{"formula": "Sr3In2O6", "sg": "I4/mmm, no. 139", "case": "(001) surface plane, outermost layer O, subsurface Sr", "xc": "r2SCAN", "Δz of surface O (positive away from the slab center) [Å]": 0.00}
{"formula": "Sc3Te", "sg": "Cmcm, no. 63", "case": "(010) surface plane, outermost layer Te, subsurface 2 Sc", "xc": "r2SCAN", "Δz of surface Te (positive away from the slab center) [Å]": -0.01}
{"formula": "Mg2Cd2Te3Se", "sg": "C2, no. 5", "case": "(101) surface plane, outermost layer Mg2Cd2Te3Se, subsurface Mg2Cd2Te3Se", "xc": "r2SCAN+rVV10", "Δz of surface Cd (positive away from the slab center) [Å]": -0.57, "Δz of surface Te (positive away from the slab center) [Å]": 0.25, "Δz of surface Mg (positive away from the slab center) [Å]": -0.51, "Δz of surface Se (positive away from the slab center) [Å]": 0.06}
{"formula": "Mn2CrSbO6", "sg": "P21/c", "case": "(001) surface, ending in half a plane of Mn2O2 over 2 O", "xc": "r2SCAN+U", "Δz of surface Mn (positive away from the slab center) [Å]": -0.21, "Δz of surface O (positive away from the slab center) [Å]": -0.02}
{"formula": "fluorite-type PtAl2", "sg": "Fm-3m, no. 225", "case": "(110) surface plane, outermost layer half a plane of PtAl2, subsurface PtAl2", "xc": "r2SCAN", "Δz of surface Pt (positive away from the slab center) [Å]": -0.03, "Δz of surface Al (positive away from the slab center) [Å]": -0.15}
{"formula": "HfWSi", "sg": "Pnma", "case": "(101) surface, ending in HfSi over Hf", "xc": "r2SCAN", "Δz of surface Hf (positive away from the slab center) [Å]": -0.18, "Δz of surface Si (positive away from the slab center) [Å]": 0.03}
{"formula": "Be2TeSe", "sg": "P-4m2", "case": "(112) surface, ending in Be2TeSe over Be2TeSe", "xc": "r2SCAN", "Δz of surface Be (positive away from the slab center) [Å]": -0.46, "Δz of surface Te (positive away from the slab center) [Å]": 0.25, "Δz of surface Se (positive away from the slab center) [Å]": 0.00}
{"formula": "Tl4Ta2S11", "sg": "P-1, no. 2", "case": "(001) surface plane, outermost layer S, subsurface Tl", "xc": "r2SCAN+rVV10", "Δz of surface S (positive away from the slab center) [Å]": 0.03}
{"formula": "Bi3FeO6", "sg": "Cmc2_1, no. 36", "case": "(100) surface plane, outermost layer Bi, subsurface O", "xc": "r2SCAN+U", "Δz of surface Bi (positive away from the slab center) [Å]": -0.19}
{"formula": "Ba4Ga4SnSe12", "sg": "P-42_1c, no. 114", "case": "(100) surface plane, outermost layer Se, subsurface Ga and BaSe", "xc": "r2SCAN+rVV10", "Δz of surface Se (positive away from the slab center) [Å]": 0.00}
{"formula": "Cu3Si", "sg": "I4/mmm, no. 139", "case": "(101) surface plane, outermost layer half a plane of Si, subsurface Cu", "xc": "r2SCAN", "Δz of surface Si (positive away from the slab center) [Å]": -0.33}
{"formula": "Hg3ZrS2Cl6", "sg": "P21/c", "case": "(11-1) surface, ending in Hg over Cl", "xc": "r2SCAN+rVV10", "Δz of surface Hg (positive away from the slab center) [Å]": -1.41}
{"formula": "Sr2LaSbO6", "sg": "P21/c", "case": "(010) surface, ending in O over O and SrO", "xc": "r2SCAN", "Δz of surface O (positive away from the slab center) [Å]": -0.43}
{"formula": "Ta14AuS2", "sg": "R-3, no. 148", "case": "(10-11) surface plane, outermost layer half a plane of Au, subsurface Ta", "xc": "r2SCAN", "Δz of surface Au (positive away from the slab center) [Å]": -0.19}
{"formula": "CoNbO4", "sg": "C2/m", "case": "(100) surface, ending in O over Nb", "xc": "r2SCAN+U", "Δz of surface O (positive away from the slab center) [Å]": -0.20}
{"formula": "high-temperature BaGeO3", "case": "(011) surface plane, outermost layer BaO, subsurface O", "xc": "r2SCAN", "Δz of surface Ba (positive away from the slab center) [Å]": -0.31, "Δz of surface O (positive away from the slab center) [Å]": -0.04}
{"formula": "EuPt2", "sg": "Fd-3m, no. 227", "case": "(110) surface plane, outermost layer half a plane of Pt, subsurface EuPt", "xc": "r2SCAN", "Δz of surface Pt (positive away from the slab center) [Å]": -0.25}
{"formula": "Mg5CdS6", "sg": "C2/m, no. 12", "case": "(10-1) surface plane, outermost layer Mg5CdS6, subsurface Mg5CdS6", "xc": "r2SCAN", "Δz of surface S (positive away from the slab center) [Å]": 0.07, "Δz of surface Mg (positive away from the slab center) [Å]": -0.14, "Δz of surface Cd (positive away from the slab center) [Å]": -0.03}
{"formula": "Rb5GeP3", "sg": "Pnma, no. 62", "case": "(100) surface plane, outermost layer Rb, subsurface Rb", "xc": "r2SCAN+rVV10", "remark": "The ionisation energy lies outside the usual range, so it may be wrong", "Δz of surface Rb (positive away from the slab center) [Å]": -0.28}
{"formula": "post-perovskite CaSnO3", "case": "(130) surface plane, outermost layer CaO, subsurface 2 O", "xc": "r2SCAN", "Δz of surface Ca (positive away from the slab center) [Å]": -0.06, "Δz of surface O (positive away from the slab center) [Å]": 0.21}
{"formula": "YCuOSe", "sg": "P4/nmm", "case": "(001) surface, ending in half a plane of Cu over Se", "xc": "r2SCAN", "Δz of surface Cu (positive away from the slab center) [Å]": -0.91}
{"formula": "Cs3AlP2", "sg": "P2_1/c, no. 14", "case": "(10-1) surface plane, outermost layer Cs, subsurface Cs and 2 Cs", "xc": "r2SCAN+rVV10", "Δz of surface Cs (positive away from the slab center) [Å]": -0.07}
{"formula": "RhBO3", "sg": "R-3c, no. 167", "case": "(0001) surface plane, outermost layer half a plane of Rh, subsurface BO3", "xc": "r2SCAN", "Δz of surface Rh (positive away from the slab center) [Å]": -0.54}
{"formula": "Sr3RuO6", "sg": "R-3", "case": "(21-34) surface, ending in Sr over SrO6, Sr and 2 Ru", "xc": "r2SCAN", "Δz of surface Sr (positive away from the slab center) [Å]": -0.30}
{"formula": "Y2GaTe", "sg": "Cmcm, no. 63", "case": "(101) surface plane, outermost layer Y2GaTe, subsurface Y2GaTe", "xc": "r2SCAN+rVV10", "Δz of surface Ga (positive away from the slab center) [Å]": -0.14, "Δz of surface Y (positive away from the slab center) [Å]": -0.16, "Δz of surface Te (positive away from the slab center) [Å]": 0.29}
{"formula": "Cd2Sn2As3P", "sg": "C2, no. 5", "case": "(100) surface plane, outermost layer half a plane of As, subsurface CdSn", "xc": "r2SCAN+rVV10", "Δz of surface As (positive away from the slab center) [Å]": 0.10}
{"formula": "Y3GaO", "sg": "Cmcm, no. 63", "case": "(010) surface plane, outermost layer half a plane of O, subsurface Y", "xc": "r2SCAN", "Δz of surface O (positive away from the slab center) [Å]": -0.46}
{"formula": "MnNbF6", "sg": "P-1, no. 2", "case": "(011) surface plane, outermost layer half a plane of F, subsurface 2 F and MnNb", "xc": "r2SCAN+U", "Δz of surface F (positive away from the slab center) [Å]": -0.06}